{"compound": "Li₃Ti₂V₂O₈", "space_group": "C2/m", "method": "r2SCAN+U", "maximum integrated spin magnetization within an atomic sphere [μ_B]": 1.94}
{"compound": "Li₅Zr₃S₈", "space_group": "R3̄m", "method": "DFT (r2SCAN)", "modulus of rigidity [GPa]": 36.7, "modulus of elasticity [GPa]": 91}
{"compound": "Fe₄CoSi", "space_group": "P4/mmm", "method": "N12", "net magnetization [μ_B/atom]": 1.65}
{"compound": "MgAg₅", "space_group": "R32", "method": "DFT (r2SCAN)", "principal component of the electric field gradient at the magnesium site [×10²¹ V/m²]": 0.19, "Mg-site field-gradient asymmetry parameter": 0.00, "absolute value of eQV_zz/h at the magnesium nucleus [MHz]": 0.894, "Mg NQR frequency ν_NQR (highest line) [MHz]": 0.268}
{"compound": "BaPd₂Sn₃", "space_group": "C2/m", "method": "DFT (r2SCAN)", "Drude plasma energy ħΩ_p [eV]": 3.17, "RMS Fermi velocity [×10⁵ m/s]": 4.93, "electrical resistivity times electron MFP [×10⁻¹⁶ Ω m²]": 25.3, "lowest free-carrier plasma energy [eV]": 2.59, "maximum plasma energy ħω_p [eV]": 3.86, "ρλ product along the best axis [×10⁻¹⁶ Ω m²]": 18.0}
{"compound": "In₂Te", "space_group": "Cmcm", "method": "DFT-PBEsol", "lowest zone-center optical phonon frequency (negative if imaginary) [1/cm]": 16.55}
{"compound": "Sr₃LaTe₄", "space_group": "Cmmm", "method": "r2SCAN+rVV10", "modulus of rigidity [GPa]": 24.9, "modulus of elasticity [GPa]": 62.4, "ν": 0.25, "D_calc [g/cm^3]": 5.28, "bulk modulus [GPa]": 42.1, "universal elastic anisotropy index": 1.7}
{"compound": "HgCd₃Te₄", "space_group": "P4̄m2", "system": "point defect Tm_Hg", "method": "r2SCAN+rVV10 with HSE06 band edges", "remark": "4f levels left out", "(+/0) defect level below the bottom of the conduction band [eV]": 0.01}